First-principles data

DFT (r2SCAN) run on Sc2FeAlSi [C2/m] finished: volumetric mass density = 3.78 g/cm3, energy above the convex hull of competing phases = 113 meV/atom, cohesion energy = 4.68 eV/atom, Fermi-level density of states = 0.46 per eV per atom
DFT (r2SCAN) run on Zr₄BSe₃ [R3m, no. 160] finished: volumetric mass density = 6.75 g/cm3, energy above the convex hull of competing phases = 36 meV/atom, cohesion energy = 5.94 eV/atom, Fermi-level density of states = 0.44 per eV per atom